DFT results

Calculations on MnGeF₄ (Pmn2₁) with r²SCAN+U yield a Néel point of 3.9 K, a mean-field critical temperature of 20 K, a Curie–Weiss θ of -21 K, an energy width of the spin-wave spectrum of 2.1 meV and a spin-wave velocity along the fastest direction of 1.2 km/s.

With r2SCAN meta-GGA, we obtain for CaRh₄In₈ (I4/mmm) a shear modulus of 46.3 GPa, an elastic modulus (E) of 122 GPa, a Poisson ratio of 0.31, a ρ of 8.86 g/cm³, a bulk modulus −V(∂P/∂V) of 109 GPa and a universal elastic anisotropy index of 0.19.

Calculations on Ni on Li's site in K2LiGaF6 (Fm-3m) with r²SCAN with HSE06 band edges (remark: further charges may be stable) yield a trap depth Ec − Et (3+/2+) of 8.24 eV, a trap depth Ec − Et (2+/+) of 7.65 eV, a trap level Et − Ev (+/0) of 6.88 eV and a donor ionization energy (+/0) of 2.15 eV.

Calculations on electrons in the conduction band of ordered Sr₀.₅Ca₀.₅O (P4/mmm) with r²SCAN with spin–orbit coupling yield an absolute Seebeck coefficient S(T = 900 K) at doping level N = 1e+18 cm⁻³ of -669 μV K⁻¹, an absolute Seebeck coefficient S(T = 900 K) at doping level N = 1e+19 cm⁻³ of -471 μV K⁻¹, an absolute Seebeck coefficient S(T = 900 K) at doping level N = 1e+20 cm⁻³ of -277 μV K⁻¹ and an absolute Seebeck coefficient S(T = 900 K) at doping level N = 1e+21 cm⁻³ of -108 μV K⁻¹.

With r2SCAN meta-GGA, we obtain for MoMnB2 (Amm2) a Mo 4d projected DOS at the Fermi level (states/eV per Mo atom) of 0.44, a Mn 3d projected DOS at the Fermi level (states/eV per Mn atom) of 0.32 and a B 2p projected DOS at the Fermi level (states/eV per B atom) of 0.050.

With r2SCAN meta-GGA, we obtain for Fe₂Al (Cmcm) a logarithmic derivative of the magnetic moment with respect to volume of 0.69 and a bulk modulus −V(∂P/∂V) of 146 GPa.

Calculations on W on Hf's site next to Y on Zr's site in HfZrO4 (Pc) (an ordered alloy) with PBE0 (remark: some electrons of W_Hf–Y_Zr(-5) may be the host's own; some electrons of W_Hf–Y_Zr(-7) may be the host's own; W_Hf–Y_Zr(-7) may not be converged) yield a trap level Et − Ev (5-/7-) of 5.96 eV.

With r²SCAN+rVV10 with HSE06 band edges, we obtain for a Hᵢ center in WOBr₄ (I4) (growth conditions giving the lowest defect formation energy) a formation energy at the VBM for charge state 0 of 1.18 eV and a formation energy at the VBM for charge state -1 of 3.76 eV.

Calculations on Sn on In's site in CdInAsS (R3m) with HSE06 hybrid DFT yield a trap level Et − Ev (+/0) of 0.91 eV and a donor ionization energy (+/0) of 0.00 eV.

With r2SCAN meta-GGA, we obtain for Al in place of Ge or Si at the interface of Ge on Si(001) (1.69×10¹⁴ per cm²) an E(Si site, interior of Si) − E(main interface site) of 0.65 eV, a substitutional dopant energy in the sixth silicon atomic layer from the interface, referenced to the primary interface site of 0.62 eV, a substitutional impurity energy in the third atomic plane of silicon, referenced to the principal interface site of 0.52 eV, a ΔE (substituting for Si in Si atomic layer 2, relative to the main interface site) of 0.48 eV, an energy difference ΔE for Si-site substitution in the first Si atomic layer, measured from the main interface site of 0.25 eV and an energy difference ΔE for Ge-site substitution in the first Ge atomic layer, measured from the main interface site of 0.21 eV.

With MACE-MPA-0 (machine-learned potential), we obtain for CdZn6S7 (R3m) a modulus of rigidity (Hill average) of 27.78 GPa, a Hill-averaged Young's modulus of 73.24 GPa, a C11 of 112.1 GPa, a C12 of 46.48 GPa, a C13 of 39.35 GPa and a C33 of 129.5 GPa.

Calculations on Cs₂In₂Cl₅ (Imma) with r²SCAN+rVV10 yield a plasma frequency of 2.07 eV, a √⟨v_F²⟩ of 7.97 ×10⁵ m/s, a ρ·λ of 92.5 ×10⁻¹⁶ Ω m², a plasma frequency along the direction where it is lowest of 0.94 eV, a Drude plasma energy (maximum over directions) of 2.48 eV and a best-axis ρλ of 64.8 ×10⁻¹⁶ Ω m².

With r2SCAN meta-GGA, we obtain for Sc₂Te (Immm) a total magnetic moment per atom of 0.00 μB/atom.

With r²SCAN+rVV10, we obtain for K₂PCl₅ (I4mm) an energy separation ΔE to the next valence band of 1.15 eV.

With r²SCAN with spin–orbit coupling, we obtain for CuHg₂BSe₄ (I4̄) (remark: The undoped crystal's own electrons and holes change the coefficient by 10 μV/K or more up to 10¹⁹ per cm³ at 300 K, up to 10²⁰ at 600 K and up to 10²⁰ at 900 K, and the second set's often at heavier doping and lower temperature too. Those values, of which some even have their sign reversed, hang on the gap, and on giving electrons and holes the same relaxation time. r2SCAN usually makes a gap too narrow) a thermoelectric power of the undoped crystal at 300 K of -87 μV K⁻¹, a thermoelectric power of the undoped crystal at 600 K of -78 μV K⁻¹ and a thermoelectric power of the undoped crystal at 900 K of -90 μV K⁻¹.

With HSE06 hybrid DFT, we obtain for Ir on Ga's site in amorphous InGaZnO4 (remark: this method failed its lab check; a learned potential made the glass; often metastable) a site-to-site spread (1σ) of the (0/-1) transition level above the valence band maximum of 0.61 eV, a site-to-site spread (1σ) of the (-1/-2) transition level above the valence band maximum of 0.50 eV and a site-to-site spread (1σ) of the (0/-2) transition level above the valence band maximum of 0.46 eV.